Computed values

VPd2Pt in P4/mmm by r2SCAN meta-GGA → V-projected spin moment magnitude from a calculation with spin-orbit coupling 1.78 μ_B
Ti2CSb in No. 194 by r2SCAN meta-GGA (remark: metallic, and in good metals electrons carry most of the heat) → Pugh's ratio B/G 2.72, longitudinal speed of sound 5.84 km/s, shear sound velocity 2.90 km/s, mean acoustic wave velocity 3.25 km/s, characteristic Debye temperature Θ 393 K, κ_min 1.1 W/m·K
MoRhGaO6 in No. 102 by r2SCAN meta-GGA → NN Mo–O separation 1.90 Å, NN Ga–O separation 1.94 Å, NN Rh–O separation 2.00 Å
BaSbH in No. 1, biaxially strained by +3% in the (010) plane by DFT (PBEsol) (remark: doubtful: the gap is so narrow that the bands may be inverted) → conduction-band effective mass 0.24 m0
Mn4Y2Ba2O11 in No. 65 by r2SCAN+U → stiffness matrix element C11 267 GPa, stiffness matrix element C12 65.0 GPa, stiffness matrix element C13 120 GPa, stiffness matrix element C22 250 GPa, stiffness matrix element C23 82.3 GPa, stiffness matrix element C33 323 GPa
Zn8Cu3Sr3 in No. 71 by r2SCAN meta-GGA → N_4d(E_F) of Sr in states/(eV·Sr atom) 0.67, N_3d(E_F) of Cu in states/(eV·Cu atom) 0.074, N_3d(E_F) of Zn in states/(eV·Zn atom) 0.007
amorphous Al61Ti39 oxide by r2SCAN+rVV10 (remark: a learned potential made the glass; this method failed its lab check; its conductivities tend to be low) → Allen–Feldman thermal conductivity κ_AF at T = 100 K 0.550 W/m·K, Allen–Feldman thermal conductivity κ_AF at T = 150 K 0.864 W/m·K, Allen–Feldman thermal conductivity κ_AF at T = 200 K 1.10 W/m·K, Allen–Feldman thermal conductivity κ_AF at T = 250 K 1.28 W/m·K, Allen–Feldman thermal conductivity κ_AF at T = 400 K 1.57 W/m·K, Allen–Feldman thermal conductivity κ_AF at T = 500 K 1.66 W/m·K
Sc2SrO4 in No. 63 by r2SCAN meta-GGA → static ε_r 20.8
SnCdGeAsP in No. 1, free holes by r2SCAN + SOC (remark: The undoped crystal's own electrons and holes change the coefficient by 10 μV/K or more up to 10²⁰ per cm³ at 300 K, up to 10²⁰ at 600 K and up to 10²⁰ at 900 K, and the second set's often at heavier doping and lower temperature too. Those values, of which some even have their sign reversed, hang on the overlap, and on giving electrons and holes the same relaxation time. r2SCAN can close a real gap. HSE06 gives these bands a gap of 0.04 eV) → maximum PF/τ at room temperature 6.4 ×10¹⁰ W/(m K² s), maximum PF/τ at 600 K 23 ×10¹⁰ W/(m K² s), maximum PF/τ at 900 K 41 ×10¹⁰ W/(m K² s)
ZnCaSrSbAs in No. 36 by HSE06 + SOC → 600 K thermoelectric power (TEP) without doping -46 μV K⁻¹, 900 K thermoelectric power (TEP) without doping -52 μV K⁻¹
Rh2RuCr3 in No. 123 by r2SCAN meta-GGA → worst-axis resistivity scaling figure of merit ρ_0 × λ 8.93 ×10⁻¹⁶ Ω m²
Cd2RaAs2 in No. 164, silicon incorporated on the arsenic sublattice, 16.7% Si doping by TASK (remark: doubtful) → net spin magnetic moment per cell 0.336 μ_B, maximum local spin moment 0.053 μ_B
Rh3FeV2 in No. 65 by r2SCAN meta-GGA → d(log moment)/d(log volume) 1.83, bulk modulus 218 GPa
NbRuSr2O6 in No. 87 by r2SCAN meta-GGA → N_4d(E_F) of Sr in states/(eV·Sr atom) 0.024, N_4d(E_F) of Ru in states/(eV·Ru atom) 1.84, N_4d(E_F) of Nb in states/(eV·Nb atom) 0.071, N_2p(E_F) of O in states/(eV·O atom) 0.11
InNi5Sr in No. 166 by r2SCAN meta-GGA → net magnetic moment μ 0.00 Bohr magnetons per atom
CaSrTeSe in No. 160 by r2SCAN meta-GGA → Kurtz–Perry effective second-harmonic generation coefficient d_KP 0.17 pm/V, maximum SHG coefficient d for parallel pump and harmonic polarizations 0.21 pm/V, Miller coefficient 0.002 pm/V
MnSmSi2 in No. 63 by r2SCAN meta-GGA → electric field gradient V_zz at Mn 0.95 ×10²¹ V/m², EFG asymmetry parameter η at the Mn site 0.36, modulus of the manganese nuclear quadrupole coupling e²Qq/h 7.59 MHz, highest pure quadrupole resonance frequency of manganese 2.22 MHz
NiCu4 in I4/m, +2.4% biaxial strain in the (001) plane by AM05 → average DOS within approximately ±0.2 eV of the Fermi level 0.431 states/eV per atom, strain energy E_s 5.389 meV per atom, average in-plane stress (tensile positive) 3.020 GPa
Ni2Tl2NaF7 in No. 139 by r2SCAN+U → electric field gradient V_zz at Na 0.025 ×10²¹ V/m², EFG asymmetry parameter η at the Na site 0.01, modulus of the sodium nuclear quadrupole coupling e²Qq/h 0.062 MHz, highest pure quadrupole resonance frequency of sodium 0.031 MHz, electric field gradient V_zz at Tl 3.67 ×10²¹ V/m², EFG asymmetry parameter η at the Tl site 0.00
YbCo2Si2 in I4/mmm by r2SCAN meta-GGA → imaginary dielectric function ε_2 (interband only) at 3 eV 9.6, imaginary dielectric function ε_2 (interband only) at 5 eV 6.0
glassy zirconium hafnium oxynitride (Hf/(Zr+Hf) = 0.33, N/(N+O) = 0.38) by r2SCAN with HSE06's shift (remark: a learned potential made the glass) → calculated Tauc optical gap 3.198 eV, n(633 nm) 2.468
Sn3ZnNb12 in No. 47 by r2SCAN meta-GGA → lightness in the CIE L*a*b* color space 80, CIELAB red-green coordinate a* 3, b* coordinate in CIELAB colour space 2, chroma in the CIE L*a*b* colour space 3
YbFrTe2 in No. 166 by r2SCAN+rVV10 → worst-axis resistivity scaling figure of merit ρ_0 × λ 421 ×10⁻¹⁶ Ω m²
perovskite SnMnO3 in No. 62 by r2SCAN+U → K_0 182 GPa; vs observed: bulk modulus = 196 GPa (perovskite, high-pressure phase, extrapolated to zero pressure, diamond-anvil powder XRD)